r²SCAN+rVV10 gives RbTl2HoBr6 [#146] an E_f of -1.6 eV/atom.

PBEsol gives ScZrGa [#107] a θD^el of 343.9 K.